Calculated properties

Compound & Space group & System & Theory & Computed energy band gap [eV] \\
\hline
CsLaCdS$_3$ & Cmcm & - & hybrid DFT (HSE06) & 3.6 \\
Be$_2$Zn$_2$STe$_3$ & Pmm2 & under 0.5 GPa & B1WC & 2.4 \\
SrCa$_2$Cu$_2$Ge$_2$ & R$\bar{3}$m & - & hybrid DFT (HSE06) & 0.0 \\
WPt$_7$ & I4/mmm & - & hybrid DFT (HSE06) & 0.0 \\